Calculations on ordered GaSb0.5As1.5 (space group P3m1, trigonal) with r2SCAN+rVV10 yield a conventional cell volume (18 atoms) of 425.7 Å³.
With r²SCAN, we obtain for Y5Pb3 (space group P6_3/mcm, hexagonal) a conventional cell volume (16 atoms) of 470.7 Å³ and a volume per atom of 29.42 Å³.